Compound, Space group, Case, Functional, Remark, Surface formation energy [J m⁻²]
BaAu4Al4, I4/m, (100) surface, r2SCAN, perhaps lowered by a distortion, 0.93
LiPbAt3, P3m1, (11-20) surface, r2SCAN+rVV10, -, 0.26
Gd3InSi, Cmmm, (110) surface, r2SCAN, -, 1.10
NiSb2O4, P42/mbc, (100) surface, r2SCAN, -, 0.49
thallium pentaphosphide, Pmc2_1, "(010) surface, outermost layer Tl, subsurface P", r2SCAN, -, 0.09
ZrTaN3, Pnma, "(100) surface, 11.4 Å slab", r2SCAN+D3(BJ)-ATM, -, 1.46
Hf6FeGa2, P-62m, "(10-10) surface, outermost layer Hf, subsurface Ga", r2SCAN, -, 1.86
Zn2NiO4, P4_122, "(110) surface, NSP calculation", r2SCAN, -, 1.45
YCuSi, P63/mmc, "(10-12) surface, ending in CuSi over 2 Y", r2SCAN, -, 1.41
PoS2, R-3m, (0001) surface, r2SCAN+D4, -, 0.12
blue vitriol (CuSO4·5H2O), -, (102) surface, r2SCAN+rVV10, -, 0.31
W2Al, P-3m1, "(11-20) surface, 6.6 Å film", r2SCAN+SOC, -, 2.67
CuMg2InSe4, Cm, (31-3) surface, r2SCAN+rVV10, -, 0.59
ThFeAl4, Pmma, (211) surface, r2SCAN, -, 1.45
PtSe2, R-3m, "(0001) surface, ending in Se over Pt, Se and Se", r2SCAN+rVV10, -, 0.19
tetragonal AIS, -, (211) surface, r2SCAN+rVV10, -, 0.68
CuCd2GaTe4, I-4, (110) surface, r2SCAN, -, 0.52
triclinic CuWO4, P-1, "(110) surface, 10.3 Å film", HSE06, not the ground state, 0.71
Zr2Co3Si5, Ibam, (010) surface, r2SCAN, -, 1.82
Y2Hf3N6, C2/m, (131) surface, r2SCAN, -, 1.22
ludwigite-type Ni2FeO2(BO3), -, "(201) surface, outermost layer a half-occupied layer of Ni, subsurface 5 O", r2SCAN+U, -, 1.16
LaRuGe, I4/mmm, (001) surface, r2SCAN, -, 0.37
Mo3B2, P4/mbm, (201) surface, r2SCAN, -, 2.82
trirutile copper(II) tantalate, -, (110) surface, r2SCAN+U+rVV10, -, 1.26
C12H12F4O8Zn, P-1, "(101) surface, outermost layer H (out of HF), subsurface H, a half-occupied layer of H2C2O2, F (out of HF) and H2CF", r2SCAN+rVV10, -, 0.19
Ag2BiBr2F3, P-1, (001) surface, r2SCAN, -, 0.11
Fe3Pt4Cu, P4/mmm, (111) surface, r2SCAN, -, 2.13
Sc3PbS, Cmcm, (130) surface, r2SCAN, -, 0.81
CsCl-type ScIr, -, "(100) surface, outermost layer a half-occupied layer of Sc, subsurface Ir", r2SCAN, -, 2.51
Ti3Co2Al3, P-62m, "(10-10) surface, 17.4 Å slab", vdW-DF-cx, doubtful: it includes the strain energy of another functional's geometry, 2.66
NiCo3Sn6Te6, R-3, (01-12) surface, r2SCAN, -, 0.68
La2BiN, P4/nmm, "(101) surface, ending in La over N", r2SCAN+rVV10, -, 1.18